Within r²SCAN, BaRh2Ge4S6 (Pbca, #61) (remark: without LO-TO splitting) is found to have a top zone-centre optical mode of 414 1/cm. Cu2ZnSnSe3Te (Cm, #8) (biaxial ε∥ = +1.2%, (001) plane) was studied in PBEsol (remark: without LO-TO splitting), where its top zone-centre optical mode equals 212 1/cm.